DFT-HSE06 run on CuNi2O3 (space group Ama2) finished: largest atomic moment = 1.66 μB, magnetisation = 0.00 T
DFT-r2SCAN run on BiP₂O₆ (space group Cmcm) finished: interband ε2 (0.5 eV) = 0.01, interband ε2 (0.75 eV) = 0.01, interband ε2 (1 eV) = 0.01, interband ε2 (1.25 eV) = 0.01, interband ε2 (1.5 eV) = 0.01, interband ε2 (2 eV) = 0.02